{"compound": "tetragonal CuAl₂", "space_group": "I4/mmm", "method": "MACE-MPA-0 (machine-learned potential)", "unit cell volume (6 atoms) [Å³]": 87.58, "volume per atom [Å³]": 14.60}
{"compound": "trigonal Hg₄Zn₂S₃Te₃", "space_group": "P3m1", "method": "SOGGA", "unit-cell volume (Z = 1) [Å³]": 327.4}
{"compound": "Ag7Cu", "space_group": "P4/mmm", "method": "GGA-PBEsol", "conventional cell volume [Å³]": 128.0, "number of atoms in the cell": 8, "volume per atom [Å³]": 16.00}
{"compound": "Li5PS", "space_group": "P4/mmm", "method": "vdW-DF-cx", "cell volume V (Z = 1) [Å³]": 99.81}
{"compound": "trigonal ordered In₀.₅Ga₀.₅P", "space_group": "P3m1", "method": "GGA-PBE", "unit cell volume (4 atoms) [Å³]": 94.39}
{"compound": "orthorhombic ordered Ta₀.₇₅Nb₀.₂₅O₂F", "space_group": "Pmm2", "method": "r²SCAN", "cell volume [Å³]": 243.8, "number of atoms in the cell": 16, "volume per atom [Å³]": 15.24}
{"compound": "PbBiAuS3", "space_group": "R3m", "method": "rev-vdW-DF2", "conventional cell volume (hexagonal axes) [Å³]": 504.9, "number of formula units Z": 3}
{"compound": "monoclinic Cs₂TcCl₄F₂", "space_group": "C2/m", "method": "r2SCAN+rVV10", "unit cell volume (18 atoms) [Å³]": 466.2}